Formula; Symmetry; Case; Method; Semilocal electron affinity χ = E_vac − E_C [eV]; Surface ionisation energy I at the semilocal level [eV]
NaBiF6 (sodium hexafluorobismuthate); R-3; (01-12)-oriented surface; r²SCAN+rVV10; 6.79; 10.64
Ag3NO3Se; R3c; (11-20)-oriented surface; r²SCAN+rVV10; 4.57; 5.47
Gd2HgO4; C2/m; (100)-oriented surface; r²SCAN+rVV10; 3.77; 6.44